{"compound": "TcSi₇O₁₆", "space_group": "P1", "method": "r2SCAN0", "calculated energy band gap [eV]": 4.19}
{"compound": "Mg₂YAg", "system": "(110)-cut slab, ca. 7 Å thick", "method": "HSE06", "calculated energy band gap [eV]": 0.00}
{"compound": "Sr₃SeO₆", "space_group": "R-3", "method": "HSE06", "calculated energy band gap [eV]": 4.76}
{"compound": "chalcopyrite copper aluminum disulfide", "space_group": "I-42d", "experiment": "band gap 3.49 eV (chalcopyrite, 300 K, direct, electroreflectance)", "method": "r2SCAN", "calculated energy band gap [eV]": 2.28}
{"compound": "Sc2S3", "space_group": "Fddd", "experiment": "band gap 2.8 eV", "method": "HSE06", "calculated energy band gap [eV]": 1.99}
{"compound": "ZnBeGe₂N₄", "space_group": "I-4", "method": "GW (G0W0@r2SCAN)", "calculated energy band gap [eV]": 4.13}
{"compound": "C₆H₁₆Cl₂GeP₂", "space_group": "C2/c", "method": "HSE06", "calculated energy band gap [eV]": 4.68}
{"compound": "ordered InP₀.₂Sb₀.₈", "space_group": "R3m", "system": "(0001) plane strained biaxially by +3%, remaining dimensions unchanged", "method": "LDA", "calculated energy band gap [eV]": 0.00}